Formula	Symmetry	System	Functional	Remark	Result	experiment
Ni2LaP2	I4/mmm	-	revPBE	-	density of states N(E) averaged over approximately EF ± 0.2 eV 0.369 states/eV per atom	-
Mn2CsAsPo	P4/mmm	-	a test of r2SCAN+rVV10's magnetic order (no splitting calculated)	-	HSE06-calculated average altermagnetic (AM) splitting of opposite-spin bands 0.000 eV	-
AuPt	R-3m	-	PBEsol	-	lowest Γ-point phonon frequency excluding acoustic modes (imaginary reported as negative) 68.48 1/cm; e-ph resistivity at 300 K (I ∥ ab) 4.378 uOhm cm; phonon-limited resistivity along the c axis at 300 K 3.275 uOhm cm; e-ph coupling constant 0.187; electronic mean free path at T = 300 K 26.20 nm	Au0.5Pt0.5 (alloy): resistivity = 43.5 μΩ cm (quenched single-phase solid solution, approximate maximum near 50% Au)
yttrium cobaltite	Pnma	-	r2SCAN+U	-	magnetic moment per atom 0.00 μB per atom	-
CsPd2TlGe2	P4mm	-	r2SCAN+rVV10	-	D_calc 7.43 g/cc; decomposition energy (negative if stable) 46 meV/atom; energy of cohesion 3.69 eV per atom; Fermi-level density of states 0.31 per eV per atom	-
Al2GaP2As	P3m1	+1% biaxial strain in the (0001) plane	GLLB-SC	-	harmonic average of the effective mass of holes over crystal directions 0.307 mₑ	-
Al4CO3S	Cmc2_1	-	r2SCAN	-	cell volume per atom 13.5 A^3/atom	-
Sn4InLi2	P4/mbm	-	phonons alone in r2SCAN, at 300 K	-	mean free path of conduction electrons at 300 K with the r2SCAN meta-GGA 7.0 nm	-
ordered AlAs0.5Sb0.5	P-4m2	+0.75% biaxial strain in the (001) plane	r2SCAN	-	cell volume per atom 26.3 A^3/atom	-
Al3AgTaTi	Amm2	-	PBE	-	density of states N(E) averaged over approximately EF ± 0.4 eV 0.492 states/eV per atom	-
cristobalite-type BPO4	I-4	+1% biaxial strain in the (100) plane	r2SCAN	-	harmonic average of the effective mass of holes over crystal directions 3.728 mₑ; strain energy per atom 0.949 meV/atom; average in-plane normal stress (+ tensile, − compressive) 2.130 GPa	-
Mn3Ni2Na4O10	C2	-	PBE	-	cell volume per atom 10.7 A^3/atom	-
ZnCu2O3	F222	-	r2SCAN+rVV10	-	D_calc 6.05 g/cc; energy of cohesion 4.13 eV per atom	-
calcium perchlorate	Fddd	compare: mixture	RPBE against the same mixture	-	energy above the competing-phase mixture (RPBE) 315 meV/atom	-
Cs2S2O6	P63mc	-	r2SCAN	-	enthalpy of formation -1.78 eV per atom	-
Pb7Rh3	Im-3m	-	a learned potential, quasi-harmonic to first order, on a structure that the potential relaxed and DFT didn't	-	direction-averaged linear CTE at 300 K (MLIP) 14.9 ppm/°C; average coefficient of linear thermal expansion between 300 and 1000 K from a machine-learned interatomic potential 15.1 ppm/°C; average Grüneisen parameter at 300 K from a machine-learning potential 2.25; thermal pressure coefficient αK_T at 300 K (MLIP) 4.02 MPa/K; linear thermal expansion coefficient along the a axis at 300 K from a machine-learning potential 14.9 ppm/°C; linear thermal expansion coefficient along the b axis at 300 K from a machine-learned potential 14.9 ppm/°C	-
VRu2TlO8	C2	-	r2SCAN	-	enthalpy of formation -1.44 eV per atom	-
ZnCr2O4	Fd-3m	-	r2SCAN+U	-	largest local moment 2.43 Bohr magnetons; Js 0.00 T; FM stabilisation energy against the most favourable competing order -25 meV per magnetic atom	-
UFe2SiC	Cmcm	wavelength: 450, thickness: 10	PBEsol, for the best-conducting or the mean polarisation	-	lowest plasmon energy ħω_p (highest-conductivity or averaged polarization) 17.69 eV	-
GaTi2C MAX phase	P6_3/mmc	-	PBEsol	-	density of states N(E) averaged over approximately EF ± 0.2 eV 0.330 states/eV per atom	-
sphalerite zinc(II) selenide	-	+2% uniaxial strain along [111]	Stillinger-Weber (force field)	-	strain energy per atom 2.287 meV/atom; longitudinal stress in uniaxial tension (+) or compression (−) 1.659 GPa	-
ZnAu	Pm-3m	on the lattice of CuZn	PBEsol	-	density of states N(E) averaged over approximately EF ± 0.2 eV 0.201 states/eV per atom; average Fermi velocity 15.87 10⁵ m/s	-
NbOF	R3m	-	PBE	-	cell volume per atom 13.8 A^3/atom	-
RhNiTi2	P4/mmm	on the lattice of RhNiAl2	r2SCAN	doubtful	average Fermi velocity 3.221 10⁵ m/s	-